First-principles data

cesium bromide (110)/aluminum fluoride (11-20) heterojunction, coincidence cell 2 by r2SCAN+rVV10 with HSE06 band edges -> barrier height for holes going from CsBr to AlF3 6.07 eV, barrier height for electrons going from AlF3 to CsBr 0.893 eV
Cu2CdSiTe4(001)/zinc diselenide (100) heterojunction by r2SCAN+rVV10 with HSE06 band edges -> barrier height for holes going from Cu2CdSiTe4 to ZnSe2 0.33 eV, barrier height for electrons going from ZnSe2 to Cu2CdSiTe4 -0.19 eV